TiTaGe (#129)
functional: PBEsol+DMFT
electronic specific-heat coefficient γ: 4.908 mJ/(mol K²)

Li4Cr3Sn5O16 (#8)
functional: r2SCAN+U
E_hull: 63 meV atom⁻¹
DOS at E_F: 0.02 per eV per atom
γ_band: 1.4 mJ/(mol K²)
volumetric mass density: 5.46 g cm⁻³
formation enthalpy with spin-orbit coupling: -2.090 eV/atom

Ti3AlN (#221), biaxially strained by +3% in the (111) plane
functional: PBEsol+DMFT
electronic specific-heat coefficient γ: 13.785 mJ/(mol K²)

TaRuPd2 (#123)
functional: r²SCAN
E_hull: 57 meV atom⁻¹
cohesive energy E_c: 5.97 eV/atom
DOS at E_F: 0.77 per eV per atom
γ_band: 7.32 mJ/(mol K²)
volumetric mass density: 13.8 g cm⁻³
formation enthalpy with spin-orbit coupling: -0.354 eV/atom

AgInGeS4 (#82)
functional: r2SCAN+rVV10
isochoric heat capacity C_V at T = 50 K: 55.3 J/(mol K)
isochoric heat capacity C_V at T = 100 K: 96.6 J/(mol K)
isochoric heat capacity C_V at T = 200 K: 141.4 J/(mol K)
isochoric heat capacity C_V at T = 298 K: 157.5 J/(mol K)
isochoric heat capacity C_V at T = 600 K: 170.1 J/(mol K)
isochoric heat capacity C_V at T = 1000 K: 172.9 J/(mol K)

Ni3Zn3Ge (#166)
functional: r²SCAN
E_hull: 52 meV atom⁻¹
cohesive energy E_c: 3.37 eV/atom
DOS at E_F: 0.43 per eV per atom
γ_band: 7.07 mJ/(mol K²)
volumetric mass density: 8.14 g cm⁻³

SrPtSb (#187)
functional: r2SCAN+rVV10
vib. entropy (50 K): 24.9 J/(mol K)
vib. entropy (100 K): 60.3 J/(mol K)
vib. entropy (200 K): 106.2 J/(mol K)
vib. entropy (298 K): 135.0 J/(mol K)
vib. entropy (600 K): 186.6 J/(mol K)
vib. entropy (1000 K): 224.7 J/(mol K)

Sc3AgGa2 (#164)
functional: r²SCAN
E_hull: 28 meV atom⁻¹
cohesive energy E_c: 3.98 eV/atom
DOS at E_F: 0.61 per eV per atom
γ_band: 8.64 mJ/(mol K²)
volumetric mass density: 5.52 g cm⁻³

NbCoZn2 (#216)
functional: r²SCAN
E_hull: 130 meV atom⁻¹
cohesive energy E_c: 3.59 eV/atom
DOS at E_F: 0.10 per eV per atom
γ_band: 0.88 mJ/(mol K²)
volumetric mass density: 8.60 g cm⁻³

Ta2NiIrPt2Zn2 (#21)
functional: PBEsol+DMFT
electronic specific-heat coefficient γ: 18.456 mJ/(mol K²)

Ba2AuZn (#160)
functional: r2SCAN+rVV10
E_hull: 20 meV atom⁻¹
cohesive energy E_c: 2.94 eV/atom
DOS at E_F: 0.96 per eV per atom
γ_band: 9.04 mJ/(mol K²)
volumetric mass density: 5.74 g cm⁻³
formation enthalpy with spin-orbit coupling: -0.466 eV/atom

Ca2MnFeO5 (Pnma)
functional: r2SCAN+U
isochoric heat capacity C_V at T = 50 K: 21.6 J/(mol K)
isochoric heat capacity C_V at T = 100 K: 72.9 J/(mol K)
isochoric heat capacity C_V at T = 200 K: 144.0 J/(mol K)
isochoric heat capacity C_V at T = 298 K: 178.2 J/(mol K)
isochoric heat capacity C_V at T = 600 K: 210.6 J/(mol K)
isochoric heat capacity C_V at T = 1000 K: 219.6 J/(mol K)

Sc4Co7Si6 (#229)
functional: r²SCAN
E_hull: 36 meV atom⁻¹
cohesive energy E_c: 5.21 eV/atom
DOS at E_F: 0.47 per eV per atom
γ_band: 18.9 mJ/(mol K²)
volumetric mass density: 5.64 g cm⁻³

Ba4Mn2O7 (#64)
functional: r2SCAN+U
isochoric heat capacity C_V at T = 50 K: 62 J/(mol K)
isochoric heat capacity C_V at T = 100 K: 144 J/(mol K)
isochoric heat capacity C_V at T = 200 K: 238 J/(mol K)
isochoric heat capacity C_V at T = 298 K: 277 J/(mol K)
isochoric heat capacity C_V at T = 600 K: 311 J/(mol K)
isochoric heat capacity C_V at T = 1000 K: 320 J/(mol K)

ScTiRh4Al2 (#123)
functional: r²SCAN
E_hull: 0.0 meV atom⁻¹
cohesive energy E_c: 5.83 eV/atom
DOS at E_F: 0.48 per eV per atom
γ_band: 8.96 mJ/(mol K²)
volumetric mass density: 8.06 g cm⁻³

IrCo (R-3m), (10-11) surface, 9.1 Å film
functional: PBEsol+DMFT
remark: doubtful: the cells may differ in a second way, such as a distortion that only some of them made, so their differences needn't come from the stated change
electronic specific-heat coefficient γ: 26.10 mJ/(mol K²)